Simulation summary

compound  symmetry  theory  average distance from Ca to its 8 nearest neighbors [Å]
CaMg₃La₂Pt₄  C222, no. 21  r2SCAN  2.896